Computed values

Formula; Space group; Theory; Isochoric specific heat at 298 K [J/(g K)]
epsilon-VO(PO4); Cc; DFT (r2SCAN); 0.690
K2CrOF5; Cmcm; r2SCAN+U; 0.778
Ag4CdGe2S7; Cc; DFT (r2SCAN); 0.351
In2Ti2O7; C2/m; DFT (r2SCAN); 0.475
LaZrSbO6; P312; DFT (r2SCAN); 0.386
MgZnTe2; Cm; r2SCAN+rVV10; 0.275
BaCa3Se4; P4/mmm; r2SCAN+rVV10; 0.335
VOF3; P2_1/c; r2SCAN+rVV10; 0.764